Calculated properties

[DFT (r2SCAN)] Sr2Au6InAl (C2/m): zz component of the Sr electric-field-gradient tensor in its principal axis system = 1.77 ×10²¹ V/m², EFG asymmetry parameter η at the Sr site = 0.27, Sr quadrupolar coupling magnitude = 13.1 MHz, highest Sr NQR frequency = 2.16 MHz, zz component of the In electric-field-gradient tensor in its principal axis system = 8.39 ×10²¹ V/m², EFG asymmetry parameter η at the In site = 0.72
[DFT (r2SCAN)] Cu2Zn5 (C2/c): zz component of the Cu electric-field-gradient tensor in its principal axis system = 0.73 ×10²¹ V/m², EFG asymmetry parameter η at the Cu site = 0.32, Cu quadrupolar coupling magnitude = 3.90 MHz, highest Cu NQR frequency = 1.98 MHz
[DFT (r2SCAN)] Ca2AgSbS4 (Fmm2): zz component of the Sb electric-field-gradient tensor in its principal axis system = -18.2 ×10²¹ V/m², EFG asymmetry parameter η at the Sb site = 0.60, Sb quadrupolar coupling magnitude = 239 MHz, highest Sb NQR frequency = 67.5 MHz
[r2SCAN+rVV10] Tl8TeI3Cl3 (R-3m): zz component of the Te electric-field-gradient tensor in its principal axis system = -2.53 ×10²¹ V/m², EFG asymmetry parameter η at the Te site = 0.00, zz component of the I electric-field-gradient tensor in its principal axis system = 7.62 ×10²¹ V/m², EFG asymmetry parameter η at the I site = 0.35, I quadrupolar coupling magnitude = 127 MHz, highest I NQR frequency = 37.1 MHz
[DFT (r2SCAN)] SrPd2Ge (R-3m): zz component of the Sr electric-field-gradient tensor in its principal axis system = -7.66 ×10²¹ V/m², EFG asymmetry parameter η at the Sr site = 0.00, Sr quadrupolar coupling magnitude = 56.5 MHz, highest Sr NQR frequency = 9.41 MHz, zz component of the Pd electric-field-gradient tensor in its principal axis system = 9.68 ×10²¹ V/m², EFG asymmetry parameter η at the Pd site = 0.00
[r2SCAN+U+rVV10] CsTl2CuCl5 (I422): zz component of the Tl electric-field-gradient tensor in its principal axis system = -8.58 ×10²¹ V/m², EFG asymmetry parameter η at the Tl site = 0.35, zz component of the Cu electric-field-gradient tensor in its principal axis system = -17.9 ×10²¹ V/m², EFG asymmetry parameter η at the Cu site = 0.13, Cu quadrupolar coupling magnitude = 95.0 MHz, highest Cu NQR frequency = 47.7 MHz
[r2SCAN+rVV10] C12H10CuN4O11 (P-1): zz component of the Cu electric-field-gradient tensor in its principal axis system = -11.1 ×10²¹ V/m², EFG asymmetry parameter η at the Cu site = 0.05, Cu quadrupolar coupling magnitude = 59.2 MHz, highest Cu NQR frequency = 29.6 MHz
[r2SCAN+rVV10] AgTe4Se7 (Cm): zz component of the Ag electric-field-gradient tensor in its principal axis system = -9.20 ×10²¹ V/m², EFG asymmetry parameter η at the Ag site = 0.12
[DFT (r2SCAN)] Ca2Rh5SnSi2 (P4/mbm): zz component of the Ca electric-field-gradient tensor in its principal axis system = -2.33 ×10²¹ V/m², EFG asymmetry parameter η at the Ca site = 0.77, Ca quadrupolar coupling magnitude = 2.30 MHz, highest Ca NQR frequency = 0.462 MHz, zz component of the Sn electric-field-gradient tensor in its principal axis system = 11.4 ×10²¹ V/m², EFG asymmetry parameter η at the Sn site = 0.00
[r2SCAN+rVV10] Pr2Ni2I (Cmcm): zz component of the Ni electric-field-gradient tensor in its principal axis system = 2.00 ×10²¹ V/m², EFG asymmetry parameter η at the Ni site = 0.26, Ni quadrupolar coupling magnitude = 7.85 MHz, highest Ni NQR frequency = 3.97 MHz, zz component of the I electric-field-gradient tensor in its principal axis system = 12.8 ×10²¹ V/m², EFG asymmetry parameter η at the I site = 0.09
[r2SCAN+U] Tl2SrMnF6 (Pmmn): zz component of the Tl electric-field-gradient tensor in its principal axis system = -3.70 ×10²¹ V/m², EFG asymmetry parameter η at the Tl site = 0.57, zz component of the Sr electric-field-gradient tensor in its principal axis system = -5.88 ×10²¹ V/m², EFG asymmetry parameter η at the Sr site = 0.66, Sr quadrupolar coupling magnitude = 43.4 MHz, highest Sr NQR frequency = 6.96 MHz
[DFT (r2SCAN)] HfZr14Nb (Amm2): zz component of the Hf electric-field-gradient tensor in its principal axis system = 11.4 ×10²¹ V/m², EFG asymmetry parameter η at the Hf site = 0.42, Hf quadrupolar coupling magnitude = 926 MHz, highest Hf NQR frequency = 195 MHz, zz component of the Nb electric-field-gradient tensor in its principal axis system = 4.03 ×10²¹ V/m², EFG asymmetry parameter η at the Nb site = 0.04
[r2SCAN+rVV10] Cs2LiCuCl4 (Fddd): zz component of the Cs electric-field-gradient tensor in its principal axis system = -4.46 ×10²¹ V/m², EFG asymmetry parameter η at the Cs site = 0.95, Cs quadrupolar coupling magnitude = 0.370 MHz, highest Cs NQR frequency = 0.072 MHz, zz component of the Li electric-field-gradient tensor in its principal axis system = -0.008 ×10²¹ V/m², EFG asymmetry parameter η at the Li site = 0.29
[DFT (r2SCAN)] Ca2SeF2 (I4/mmm): zz component of the Ca electric-field-gradient tensor in its principal axis system = 0.80 ×10²¹ V/m², EFG asymmetry parameter η at the Ca site = 0.00, Ca quadrupolar coupling magnitude = 0.791 MHz, highest Ca NQR frequency = 0.169 MHz, zz component of the Se electric-field-gradient tensor in its principal axis system = -0.74 ×10²¹ V/m², EFG asymmetry parameter η at the Se site = 0.00
[DFT (r2SCAN)] ScRh2IrB (P4/mmm): zz component of the Sc electric-field-gradient tensor in its principal axis system = 0.85 ×10²¹ V/m², EFG asymmetry parameter η at the Sc site = 0.00, Sc quadrupolar coupling magnitude = 4.51 MHz, highest Sc NQR frequency = 0.966 MHz, EFG asymmetry parameter η at the Rh site = 0.13
[r2SCAN+rVV10] C10H16ClNO (P2_1): zz component of the O electric-field-gradient tensor in its principal axis system = -16.2 ×10²¹ V/m², EFG asymmetry parameter η at the O site = 0.99, O quadrupolar coupling magnitude = 10.0 MHz, highest O NQR frequency = 2.66 MHz, zz component of the N electric-field-gradient tensor in its principal axis system = 2.28 ×10²¹ V/m², EFG asymmetry parameter η at the N site = 0.94